Computed values

formula; space group; functional; remark; result
Zn₂AgAl; F4̄3m, #216; PET-MAD-S 1.6 (machine-learned potential); -; "cell volume V 248.6 Å³; number of formula units Z 4; volume per atom 15.54 Å³"
WMoN; R3m, #160; PET-MAD-S 1.6 (machine-learned potential); -; "cell volume V (hexagonal axes, Z = 3) 107.6 Å³; volume per atom 11.95 Å³"
Cu2CdSnO4; P-3m1; DFT-LDA; -; cell volume V (8 atoms) 96.66 Å³
Ca₄As₂O; Pnma, #62; r2SCAN+rVV10; -; cell volume V (28 atoms) 778.4 Å³
ScTi₃Co₆Ni₂; R3m, #160; DFT (r2SCAN); doubtful; cell volume V (hexagonal axes, Z = 3) 459.4 Å³
Sm₅Pt₂Bi; I4/mcm, #140; DFT (r2SCAN); -; cell volume V (Z = 4) 882.9 Å³
PtSi₂As₂; Cc, #9; r2SCAN+rVV10; -; "cell volume V 374.0 Å³; number of formula units Z 4"
FeAlNAs; P3m1, #156; DFT (PBE); not the ground state; cell volume V (4 atoms) 63.22 Å³
Sr₂YScPd₄Zn₄; C2/m, #12; hybrid DFT (HSE06); -; cell volume V (24 atoms) 527.2 Å³
B₂AlAs₃; Imm2, #44; SevenNet-l3i5 (machine-learned potential); -; "cell volume V 193.8 Å³; number of atoms in the cell 12"
MgBeSn2As4; I-42m; r2SCAN+rVV10; -; "cell volume V (16 atoms) 391.5 Å³; volume per atom 24.47 Å³"
MoMnFeZn; F-43m; DFT-LDA; -; cell volume V (16 atoms) 188.3 Å³
Cs2Sc2PaS6; C2/m; r2SCAN+rVV10; -; "cell volume V 635.8 Å³; number of atoms in the cell 22"
B₃Al₃N₅P; P3m1, #156; DFT (r2SCAN); -; cell volume V (12 atoms) 114.5 Å³
type-I clathrate Ba₄Au₃Ge₂₀; -; BEEF-vdW; -; cell volume V (Z = 2) 1352 Å³
Ni2Cr2Ge2O9; P-3c1; hybrid DFT (HSE06); -; "cell volume V 284.7 Å³; number of formula units Z 2"
Co4Pt; I4/m; DFT (r2SCAN); -; cell volume V (10 atoms) 118.7 Å³
CsNpV2O8; C2/m; r2SCAN+U; -; cell volume V (24 atoms) 486.2 Å³
KAlSiO₄; I4̄, #82; DFT (r2SCAN); -; "cell volume V 215.1 Å³; number of atoms in the cell 14"
NbWMo₂Si₂Ge₆; Imm2, #44; r2SCAN-L; -; "cell volume V 363.4 Å³; number of atoms in the cell 24"
Sb₂GeO₅; Cmc2₁, #36; MACE-MPA-0 (machine-learned potential); -; cell volume V (Z = 4) 485.6 Å³
TiIn₃C₃; P6₃/mmc, #194; HISS; doubtful: a missing or small moment may come from starting with too little spin, or none; cell volume V (14 atoms) 209.6 Å³
Mn₄BC; I422, #97; PET-OMat-S (machine-learned potential); -; "cell volume V (12 atoms) 104.5 Å³; volume per atom 8.708 Å³"
PbSn(BO3)2; R-3; r2SCAN+rVV10; -; "cell volume V (hexagonal axes) 359.4 Å³; number of formula units Z 3"